[PBEsol, with independent particles] Ti7Sn3H2 (space group Cmmm, orthorhombic), gap: HSE06, wavelength: 193, period: 100, width: 30, height: 150: n (film, λ = 193 nm) = 1.75, film extinction coefficient at 193 nm = 2.22